Computed values

Task: estimate the DFT-PBE result for Fe3Co4RhB2 (P4/mbm).
Answer: cell volume V (20 atoms) 213.2 Å³

Task: estimate the DFT (r2SCAN) result for Mn3Sn2Ge (P6/mmm, No. 191).
Answer: cell volume V (6 atoms) 108.1 Å³